Calculated properties

trigonal AlO₈TlW₂ (space group P3̄m1)
functional: r²SCAN
E_f: -2.37 eV per atom

tetragonal CGeMgSc₂ (space group P4/mmm)
functional: r²SCAN
E_f: -0.66 eV per atom

C17H14ClNO2 (space group P-1)
functional: r2SCAN+rVV10
E_f: -0.07 eV per atom

monoclinic InPaS₄Tl₂ (space group P2/m)
functional: r2SCAN+rVV10
E_f: -1.00 eV per atom

monoclinic Al₄Mn₃Si₂ (space group C2)
functional: r²SCAN
E_f: -0.21 eV per atom

cubic Ga₁₆Hf₆Ru₇ (space group Fm3̄m)
functional: r²SCAN
E_f: -0.46 eV per atom

KAlO2 (space group I-42d)
functional: r²SCAN
E_f: -2.81 eV per atom
observed: KAlO2 (Pbca): formation enthalpy = -1141 kJ/mol, or -2.956 eV/atom (298 K)

monoclinic CrNp₂Te₆Tl₃ (space group C2/m)
functional: r2SCAN+rVV10
E_f: -0.77 eV per atom